Simulation summary

When monoclinic Mg<sub>5</sub>VO<sub>6</sub> (C2/m) is calculated with mBEEF (remark: doubtful), the hole effective mass (harmonic mean over directions) is 5.736 m0.
We ran vdW-DF-cx on tetragonal PbHfN<sub>2</sub> (P4/nmm) (at the lattice parameters of BaHfN<sub>2</sub>) and found that its hole effective mass (harmonic mean over directions) is 0.313 m0.
When monoclinic B<sub>2</sub>PN (Pm) is calculated with GFN1-xTB (tight binding) (remark: doubtful), the hole effective mass (harmonic mean over directions) is 0.497 m0.
When trigonal ordered Sc<sub>0.5</sub>Ga<sub>0.5</sub>N (P-3m1) is calculated with PBEsol, the hole effective mass (harmonic mean over directions) is 0.545 m0 and the optical transition energy (median) is 5.081 eV.